Simulation summary

With r²SCAN, we obtain for tetragonal Sr₂Mg₄Sn₃Ge (P-4m2) an E above hull of 53 meV per atom, a cohesive energy per atom of 2.88 eV/atom, a N(E_F) of 0.24 per eV per atom, a bare linear specific-heat coefficient γ_b of 5.7 mJ/(mol K²), a calculated density of 4.32 g/cc and a heat of formation with spin-orbit effects included of -0.475 eV/atom.

With r²SCAN, we obtain for orthorhombic Fe₆PdPt₅ (Immm) an E above hull of 1 meV per atom, a cohesive energy per atom of 5.35 eV/atom, a N(E_F) of 0.62 per eV per atom, a bare linear specific-heat coefficient γ_b of 17.6 mJ/(mol K²), a calculated density of 14.14 g/cc and a heat of formation with spin-orbit effects included of -0.295 eV/atom.